Calculations on triclinic Cs<sub>3</sub>NiO<sub>2</sub>(O<sub>2</sub>)<sub>2</sub> in P-1 with r2SCAN+U yield a crystallographic density D<sub>x</sub> of 3.96 g/cc.
With PBE, we obtain for vacancy-ordered double perovskite Cs<sub>2</sub>HfI<sub>6</sub> a crystallographic density D<sub>x</sub> of 4.63 g/cc, an energy above the convex hull of competing phases of -49 meV atom⁻¹ and a cohesion energy of 3.02 eV atom⁻¹.
With r²SCAN, we obtain for orthorhombic Li<sub>6</sub>TiSi<sub>2</sub>O<sub>9</sub> in Cmc2<sub>1</sub> a crystallographic density D<sub>x</sub> of 2.63 g/cc and a cohesion energy of 5.47 eV atom⁻¹.
Calculations on cubic TlAcSe<sub>2</sub> in Fm-3m with r2SCAN+rVV10 yield a crystallographic density D<sub>x</sub> of 8.88 g/cc, an energy above the convex hull of competing phases of 97 meV atom⁻¹ and a cohesion energy of 4.47 eV atom⁻¹.
Calculations on orthorhombic Mg<sub>2</sub>IrH<sub>4</sub> in Imm2 with r²SCAN yield a crystallographic density D<sub>x</sub> of 5.72 g/cc, a cohesion energy of 3.17 eV atom⁻¹ and a Fermi-level density of states of 0.185 per eV per atom.
Calculations on orthorhombic Eu<sub>3</sub>Br<sub>5</sub>Cl in Imm2 with r2SCAN+rVV10 yield a crystallographic density D<sub>x</sub> of 5.22 g/cc, an energy above the convex hull of competing phases of 49 meV atom⁻¹ and a cohesion energy of 4.15 eV atom⁻¹.
Calculations on dicesium cerium hexachloride in Fm-3m with r2SCAN+rVV10 yield a crystallographic density D<sub>x</sub> of 3.55 g/cc, an energy above the convex hull of competing phases of 8 meV atom⁻¹ and a cohesion energy of 3.95 eV atom⁻¹.
Calculations on HfZn3 in Fm-3m with PBEsol yield a crystallographic density D<sub>x</sub> of 10.06 g/cc, a mean nearest-neighbour (NN) spacing of 2.718 angstrom, a lattice parameter a of 6.277 angstrom and a mean Zn-site bond distance (CN = 12) of 2.858 angstrom.